DFT results

With our DFT code (LDA, charged gate), we obtain for CN|Si2|H at +2% strain with 25×10¹² electrons per cm² a Stark shift of the gap of 12 meV. Calculations on H|Si4|Cl at +1.5% strain with 16×10¹² electrons per cm² with VASP (PBE, rigid bands) yield a Stark shift of the gap of -78 meV and a capacitance-equivalent thickness of 1.78 nm. Calculations on H|Si2|Cl at +0.5% strain with 17×10¹² holes per cm² with our DFT code (LDA, charged gate) yield a Stark shift of the gap of -29 meV, a gate voltage of -1.67 V and a capacitance-equivalent thickness of 1.70 nm. Calculations on H–Si2Ge3–H stretched by 0.35% and carrying 15×10¹² excess electrons per cm² with VASP (PBE, rigid bands) yield a Stark shift of the gap of -158 meV. With Quantum ESPRESSO (PBE, charged gate), we obtain for H|Ge1Si1|Cl at −2.5% strain with 20×10¹² holes per cm² a Stark shift of the gap of 41 meV and a capacitance-equivalent thickness of 1.67 nm.